First-principles data

Q: What does r²SCAN give for MgZnHf2N4 (magnesium zinc hafnium nitride) in R3m?
A: The shear modulus is 100 GPa and the Young's modulus is 256 GPa.

Q: What does r²SCAN give for NiPd4Cu4 intermetallic in I4/mmm?
A: The shear modulus is 59.7 GPa, the Young's modulus is 161 GPa, the Poisson ratio is 0.35, the density is 10.5 g/cm³, the hydrostatic bulk modulus is 173 GPa and the universal anisotropy index is 1.4.

Task: estimate the r²SCAN result for Ba2PtTiO6 in Fm-3m.
Answer: shear modulus 99 GPa and Young's modulus 251 GPa

Task: estimate the r2SCAN+rVV10 result for Li6V2O7 (lithium vanadium oxide) in C2/c.
Answer: shear modulus 91 GPa and Young's modulus 222 GPa